Computed values

When Pb1 S1 Se1 Zn1 (space group R3m, rhombohedral) is calculated with PET-OMAD-S (machine-learned potential), the conventional cell volume (hexagonal axes, 12 atoms) is 258.9 Å³.

When Ge7 Sn1 (space group P3m1, trigonal) is calculated with SCAN, the unit cell volume is 195.1 Å³, the number of formula units Z is 1 and the volume per atom is 24.39 Å³.